According to r2SCAN, LaRu in Pnma, No. 62 has an average partial charge on lanthanum by Bader partitioning of 1.24 e and an average partial charge on ruthenium by Bader partitioning of -1.24 e. According to PBEsol+DMFT, vanadium disulfide (VS₂) in R-3m, No. 166 (remark: not the ground state) has a largest persistent d-electron local moment in the paramagnet of 0.388 μB, a largest instantaneous d-shell moment m_inst of 1.824 μB and a quasiparticle mass renormalisation of 1.382. According to PBEsol+DMFT, VPtSe₄ in C2/m, No. 12 has a largest persistent d-electron local moment in the paramagnet of 1.116 μB, a largest instantaneous d-shell moment m_inst of 2.013 μB and a quasiparticle mass renormalisation of 2.886. According to r2SCAN, Rh6In2Sn3B2 in P-62m has an average partial charge on rhodium by Bader partitioning of -0.59 e, an average partial charge on indium by Bader partitioning of 0.62 e, an average partial charge on tin by Bader partitioning of 0.70 e and an average partial charge on boron by Bader partitioning of 0.10 e. According to r2SCAN, diffusion of Ti-site Y via Ti vacancies in rutile titania in P4₂/mnm, No. 136 (q=-5) (remark: The guest and the vacancy have formal charges of one sign, so they may repel, and be kept together only by the definition) has an Em along [0 0 1] of 2.10 eV, a maximum saddle-point energy of jumps in which the solute moves of 1.44 eV and an Em (3D, upper bound) of 2.26 eV. According to r2SCAN, MnAuSn in F-43m has a σ_abs/V for a small spherical nanoparticle in water at λ = 400–700 nm of 15 μm²/μm³ and a σ_abs/V for a small spherical nanoparticle in water at λ = 700–1350 nm of 11 μm²/μm³. At the r2SCAN level, Zr₂AgZn₁₆ in R3m, No. 160 shows a plasma energy ħω_p of 3.85 eV, a root-mean-square Fermi velocity of 6.10 ×10⁵ m/s, an electrical resistivity times electron MFP of 21.1 ×10⁻¹⁶ Ω m², a minimum plasma energy ħω_p of 3.84 eV, a largest principal plasma frequency of 3.87 eV and a resistivity–mean free path product along the best axis of 20.7 ×10⁻¹⁶ Ω m². At the r2SCAN+rVV10 level, NbS₂I₂ in C2/m, No. 12 shows a monolayer electron affinity χ of 4.03 eV, a single-layer thickness (outermost atoms, center to center) of 4.07 Å, a layer strain upon isolation from the bulk of 0.0 %, a stacking period per layer in the parent crystal of 6.95 Å and a shortest interlayer contact of 3.96 Å. According to r2SCAN shifted to the HSE06 gap + SOC, Bi₂Ge₂S₅ in P-3m1, No. 164 has a calculated absorption onset relative to the band gap of 0.16 eV, a photon energy hν at the 10 per micron onset of direct absorption of 1.38 eV, a direct optical absorption coefficient α at λ = 589 nm of 42 per μm and an ideal PCE at 0.5 μm absorber thickness (direct transitions only) of 18.6 %. According to r2SCAN+rVV10, RbK3In2I6 in C2/m has an In 5p electron count per atom (filled states) of 0.9, an I 5p electron count per atom (filled states) of 5.6 and a VBM-referenced center of mass of the occupied I 5p partial DOS of -1.68 eV. At the HSE06 level, mullite-type LaMn₂O₅ shows a max abs(m) in Mn atomic spheres of 3.28 μB. According to r2SCAN, the 121Sb Mössbauer spectrum of CuGeSbO₅ in C2/c, No. 15 has a Sb isomer shift relative to InSb of 7.47 mm/s, a Sb quadrupole coupling constant of -3.51 mm/s, a principal EFG component Vzz at the Sb site of 8.01 ×10²¹ V/m² and an EFG asymmetry parameter η at the Sb site of 0.47.